Simulation summary

| formula | symmetry | theory | cell volume per atom [A^3/atom] |
|---|---|---|---|
| PbMg₄Te₂Se₃ | Cm | r2SCAN | 31.1 |
| NaPtO6I | P312 | PBEsol | 13.3 |